Crystal; Space group; Functional; Remark; Total magnetization per formula unit [Bohr magnetons]
monoclinic MnZn6Ga6; C2/m; DFT-r2SCAN; another spin order may be lower; 3.16
tetragonal Fe5AsN4; I-4m2; r2SCAN+rVV10; -; 0.00
cubic cobalt monogermanide; Pm-3m; DFT-PBEsol; -; 0.74
monoclinic AgNiF4; P2_1/c; PBE+U; other calculations of this phase find no net moment; 1.00
triclinic VSi15(CN2)8N16; P1; DFT-r2SCAN; the magnetic order is undecided; 1.00
cubic Lu2HgSe4; Fd-3m; r2SCAN+rVV10; -; 0.00
triclinic Sr3Ga2O6; P1; r2SCAN+rVV10; -; 0.00
BaCu2GeSe4; P3121; r2SCAN+rVV10; -; 0.00
In2AlAsSe3; Cm; r2SCAN+rVV10; -; 0.00
cubic NiCu12Ga3; Im-3m; DFT-r2SCAN; -; 0.00
trigonal NbWCo2; P-3; DFT-r2SCAN; -; 3.03
orthorhombic NaYGeO4; Cmcm; DFT-PBE; -; 0.00
orthorhombic GdCuO3; Pnma; HISS; other calculations of this phase find no net moment; 7.0
La3Ni3Al; Cmcm; r2SCAN+rVV10; -; 0.00
monoclinic Fe2As2O7; C2/m; HSE12s; "doubtful: it relaxed to a cell whose proportions differ from the given one's by over 8%; another spin order may be lower"; 8.00
tetragonal ThNTe; I4/mmm; r2SCAN+rVV10; -; 0.00
TaFeNi2; P4/mmm; DFT (LDA); -; 0.68
trigonal ScHf3W2C6; P3m1; DFT-r2SCAN; -; 0.00
trigonal Sr2PdSn6; P-3m1; DFT-r2SCAN; -; 0.00
orthorhombic AgCrMnO4; Cmcm; DFT-r2SCAN; another spin order may be lower; 6.00
rhombohedral CsTlO2; R3m; DFT-r2SCAN; -; 0.00
orthorhombic MnTi2O4; Imm2; DFT (LDA); another spin order may be lower; 0.64
triclinic Ba2LaRuO6; P-1; PBEsol+SOC; not the ground state; 2.97
trigonal NaLiMnS2; P3m1; r2SCAN+rVV10; -; 0.00
rhombohedral Tl3Al2F9; R3m; DFT-r2SCAN; -; 0.00
Cr3GaP; Pm-3m; PW91; another spin order may be lower; 6.11
Mn2Ir; Fd-3m; BEEF-vdW; another spin order may be lower; 2.10
BaCa11C24; Pm; r2SCANh; -; 0.00
trigonal CoAg2CuIn2; P3m1; DFT-PBEsol; another spin order may be lower; 0.75
trigonal CoPtCu; P3m1; DFT-PBEsol; another spin order may be lower; 1.97
BaNiC; P-3m1; DFT-r2SCAN; the magnetic order is undecided; 0.16
orthorhombic MgMn6Ge6; Cmmm; DFT-r2SCAN; the magnetic order is undecided; 0.00